Pd₃CuZn (Cmcm) was studied in PET-OMat-S (machine-learned potential), where its unit cell volume equals 285.6 Å³, its number of atoms in the cell equals 20 and its volume per atom equals 14.28 Å³.
SrMnSi₂O₇ (Cmcm) was studied in PBE+U, where its conventional cell volume (Z = 4) equals 560.1 Å³ and its volume per atom equals 12.73 Å³.
Within PBEsol, stannite Cu₂CdSnSe₄ (I-42m) is found to have a unit cell volume of 385.3 Å³ and a number of atoms in the cell of 16.
Within r2SCAN, ScNbRu2 (P4/mmm) is found to have a unit cell volume (4 atoms) of 63.72 Å³.
rock-salt SrTe was studied in PBEsol, where its cell volume (Z = 4) equals 288.4 Å³.
Within PBE, Ba2Ni9B6 (R-3m) is found to have a volume of the conventional unit cell (hexagonal axes) of 635.5 Å³ and a number of atoms in the cell of 51.
MgPt₆Al (P4/mmm) was studied in OFR2, where its cell volume V (Z = 1) equals 118.1 Å³.
RhRu (Pm-3m) was studied in optB88-vdW, where its unit-cell volume (Z = 1) equals 29.08 Å³.
Sn₂InSbSe₅ (Cm) was studied in PBEsol, where its volume of the unit cell equals 484.1 Å³ and its number of atoms in the cell equals 18.
Ba₂La₂Mn₄O₁₁ (Cmmm) was studied in r²SCAN+U, where its unit-cell volume (Z = 2) equals 492.1 Å³.
Within r2SCAN, CaAl2ThO6 (I-42m) is found to have a volume of the unit cell of 208.2 Å³ and a number of formula units Z of 2.
Y₅InAs₄ (Cmcm) was studied in r2SCAN, where its unit cell volume equals 1018 Å³, its number of formula units Z equals 4 and its volume per atom equals 25.45 Å³.